Computed values

crystal  symmetry  functional  cell volume (44 atoms) [Å³]  volume per atom [Å³]
Y2MnFeO7  Imma, No. 74  r2SCAN+U  495.0  11.25